DFT results

According to DFT-LDA, the sodium strontium tin oxide NaSrSn2O6 (Cmmm, #65) has a conventional cell volume of 255.0 Å³ and a number of atoms in the cell of 20.
At the BLYP+D3 level, the potassium barium bismuth oxide KBa2BiO (P4/mmm, #123) shows a cell volume of 163.1 Å³ and a number of formula units Z of 1.
According to r2SCAN meta-GGA, the gadolinium copper germanide GdCuGe (P6_3/mmc, #194) has a unit-cell volume of 117.4 Å³ and a number of formula units Z of 2.
At the r²SCAN+SOC level, intermetallic RuIr3 (Cmmm, #65) shows a unit-cell volume of 112.3 Å³, a number of formula units Z of 2 and a volume per atom of 14.04 Å³.
At the r²SCAN+rVV10 level, MgSi2B2O8 (P-1, #2) shows a unit cell volume of 224.6 Å³ and a number of atoms in the cell of 26.
At the r²SCAN+rVV10 level, SmPtGeBr7 (P2_1/m, #11) shows a conventional cell volume (Z = 2) of 625.2 Å³.
According to HSE06 hybrid DFT, V5Cu (Cmmm) has a unit-cell volume of 154.8 Å³ and a number of atoms in the cell of 12.
According to r2SCAN meta-GGA, Cd3Zn3(BO3)4 (R3, #146) has a unit-cell volume (hexagonal axes) of 756.4 Å³ and a number of formula units Z of 3.
At the r²SCAN+rVV10 level, the zinc gallium hafnium nitride ZnGa3HfN5 (R3m, #160) shows a cell volume V (hexagonal axes) of 347.4 Å³ and a number of atoms in the cell of 30.
According to r²SCANh, lutetium oxyiodide (R-3m, #166) has a unit cell volume (hexagonal axes, 18 atoms) of 415.4 Å³.
According to r2SCAN meta-GGA, the zirconium tin oxide ZrSnO4 (Cmmm, #65) has a conventional cell volume (Z = 2) of 150.2 Å³ and a volume per atom of 12.52 Å³.
According to WC, Cs2CdGeCl6 (Fm-3m, #225) has a unit cell volume (40 atoms) of 1145 Å³ and a volume per atom of 28.64 Å³.
At the DFT-LDA level, ZrTiVN3 (P3m1) shows a unit cell volume of 58.24 Å³ and a number of atoms in the cell of 6.
According to HSE06 hybrid DFT, the titanium nickel antimonide TiNi5Sb (P4/mmm, #123) has a unit cell volume (Z = 1) of 92.03 Å³.
According to DFT (PBEsol), HfWCN (P3m1, #156) has a unit-cell volume (Z = 1) of 44.00 Å³.
According to SevenNet-0 (machine-learned potential), intermetallic CuInSn (P4_2/mmc, #131) has a volume of the conventional unit cell of 134.8 Å³ and a number of formula units Z of 2.
At the r2SCAN meta-GGA level, intermetallic ScGa2 (P6/mmm, #191) shows a conventional cell volume (Z = 1) of 52.50 Å³.
According to PET-OMat-S (machine-learned potential), the ruthenium mercury silicide Ru2HgSi (P4/mmm, #123) has a cell volume V of 60.32 Å³ and a number of formula units Z of 1.
According to DFT (PBEsol), intermetallic CaAg (Cmcm, #63) has a volume of the unit cell (Z = 4) of 203.0 Å³.
According to r2SCAN meta-GGA, GaB2NAs2 (P3m1, #156) has a cell volume (6 atoms) of 78.78 Å³.
According to DFT (PBEsol), intermetallic Sr6Ir3ZnCd2 (Cm, #8) has a volume of the unit cell of 802.0 Å³, a number of formula units Z of 2 and a volume per atom of 33.42 Å³.
According to HSE12s, Pt6SiGe (I-42m, #121) has a unit cell volume (16 atoms) of 236.6 Å³.
At the HSEsol level, the hafnium zirconium vanadium nitride Hf2Zr3VN6 (P-62m, #189) shows a volume of the unit cell of 133.7 Å³, a number of atoms in the cell of 12 and a volume per atom of 11.14 Å³.
According to r²SCAN+SOC, the indium gallium sulfide In5GaS8 (I-4, #82) has a unit cell volume of 655.0 Å³ and a number of formula units Z of 2.
According to r2SCAN meta-GGA, the strontium protactinium hydride Sr2PaH8 (Immm, #71) has a unit cell volume (22 atoms) of 255.4 Å³ and a volume per atom of 11.61 Å³.
According to MACE-MPA-0 (machine-learned potential), the calcium lanthanum gallium oxide CaLaGaO4 (I4mm, #107) has a unit-cell volume of 182.9 Å³ and a number of formula units Z of 2.
According to r2SCAN meta-GGA, silicon carbide (Pnma, #62) has a cell volume V of 419.6 Å³ and a number of atoms in the cell of 40.
According to DFT (PBEsol), the indium gallium nitride InGaN2 (P3m1, #156) has a volume of the unit cell of 53.57 Å³ and a number of atoms in the cell of 4.
At the r2SCAN meta-GGA level, the sodium lithium sulfide NaLiS (P4_2/mmc, #131) shows a unit-cell volume (6 atoms) of 117.2 Å³.
According to r²SCAN+U, BaFeO3 (P-3m1) has a conventional cell volume (10 atoms) of 141.3 Å³.
At the r2SCAN meta-GGA level, Sc5ZrC4 (C2/m) shows a volume of the conventional unit cell of 314.4 Å³ and a number of formula units Z of 2.
At the r2SCAN meta-GGA level, LaYO2Te (I4mm, #107) shows a unit cell volume of 208.0 Å³, a number of formula units Z of 2 and a volume per atom of 20.80 Å³.